Task: estimate the r2SCAN meta-GGA result for TaFeRuGe [F-43m, #216].
Answer: DOS at EF with SOC 0.30 per eV per atom

Task: estimate the r2SCAN meta-GGA result for YbTcO3 [R3c, #161].
Answer: DOS at EF with SOC 0.43 per eV per atom

Q: What does r2SCAN meta-GGA give for fluorite-type PtIn2?
A: The DOS at EF with SOC is 0.37 per eV per atom.

Task: estimate the r2SCAN meta-GGA result for Mg5InSn6 [Immm, #71].
Answer: DOS at EF with SOC 0.36 per eV per atom